Computed values

G0W0 from HSE06 predicts that NiF3 (R-3) (start: HSE06) has an E_g (G0W0/HSE06) of 3.13 eV, a minimum direct quasiparticle gap within a single spin channel (G_0W_0, HSE06 starting point) of 3.23 eV, a spin splitting of the conduction band edge (HSE06+G0W0) of 0.07 eV and a VBM exchange splitting ΔE_ex (G₀W₀/HSE06) of 0.68 eV. G0W0 from HSE06 gives KNiF2 (P4/mmm, no. 123) (start: HSE06) an E_g (G0W0/HSE06) of 3.44 eV, a minimum direct quasiparticle gap within a single spin channel (G_0W_0, HSE06 starting point) of 3.71 eV, a spin splitting of the conduction band edge (HSE06+G0W0) of 0.00 eV and a VBM exchange splitting ΔE_ex (G₀W₀/HSE06) of 0.00 eV. G0W0 from HSE06 gives Co2OCl2 (P-3m1) (start: HSE06) an E_g (G0W0/HSE06) of 4.83 eV, a minimum direct quasiparticle gap within a single spin channel (G_0W_0, HSE06 starting point) of 5.25 eV, a spin splitting of the conduction band edge (HSE06+G0W0) of 0.00 eV and a VBM exchange splitting ΔE_ex (G₀W₀/HSE06) of 0.00 eV. G0W0 from HSE06 predicts that wurtzite MnO (start: HSE06) has an E_g (G0W0/HSE06) of 2.60 eV, a minimum direct quasiparticle gap within a single spin channel (G_0W_0, HSE06 starting point) of 2.64 eV, a spin splitting of the conduction band edge (HSE06+G0W0) of 0.00 eV and a VBM exchange splitting ΔE_ex (G₀W₀/HSE06) of 0.00 eV. Experimentally, MnO (Fm-3m) has a band gap of 3.7 eV.